Simulation summary

## Y3AlTe6 in Cmc21
r2SCAN+rVV10 results
energy separation ΔE to the next valence band: 0.11 eV

## C₁₂H₁₉Cl₃O₃Si₂ in P1̄
r2SCAN+rVV10 results
energy separation ΔE to the next valence band: 0.03 eV

## Ga3O3N in R-3m
DFT-r2SCAN results
energy separation ΔE to the next valence band: 0.00 eV

## RbNa₃Cu₂As₂ in Pm
DFT-r2SCAN results
energy separation ΔE to the next valence band: 0.03 eV

## FrZnF₃ in Pm3̄m
DFT-r2SCAN results
energy separation ΔE to the next valence band: 0.00 eV

## KNbTeO6 in Ima2
DFT-r2SCAN results
energy separation ΔE to the next valence band: 0.00 eV

## HfZrNi₂Sn₂ in Pm
DFT-r2SCAN results
energy separation ΔE to the next valence band: 0.00 eV

## C5H5N3O in P21/c
r2SCAN+rVV10 results
energy separation ΔE to the next valence band: 0.00 eV

## Cs₂ZrI₄Br₂ in C2/m
r2SCAN+rVV10 results
energy separation ΔE to the next valence band: 0.06 eV

## TiPtSi in F4̄3m
DFT-r2SCAN results
energy separation ΔE to the next valence band: 0.00 eV

## ZnAl₂S₄ in I4̄
DFT-r2SCAN results
energy separation ΔE to the next valence band: 0.00 eV

## SBr₃Cl in Pmn2₁
r2SCAN+rVV10 results
energy separation ΔE to the next valence band: 0.00 eV